First-principles data

When tetragonal VTaSi2P2 (space group P4mm) is calculated with PBEsol+DMFT, the linear specific heat coefficient γ is 4.014 mJ/(mol K²).

We ran PBEsol+DMFT on tetragonal Ru2LaGeP (space group I4mm) ((001) in-plane biaxial strain of +2%) and found that its linear specific heat coefficient γ is 4.675 mJ/(mol K²).

When tetragonal CoTi4Zr (space group P4/mmm) is calculated with PBEsol+DMFT, the linear specific heat coefficient γ is 17.544 mJ/(mol K²).

We ran PBEsol+DMFT on hexagonal ZnRhSr (space group P-6m2) and found that its linear specific heat coefficient γ is 2.475 mJ/(mol K²).